First-principles data

Mn3 Pt5 (space group P2/m, No. 10), under biaxial strain of +0.5% in the (001) plane by GGA-PBEsol → longest Mn–X distance (X = first-shell neighbor) 2.772 Å, strain perpendicular to the (001) plane -0.359 %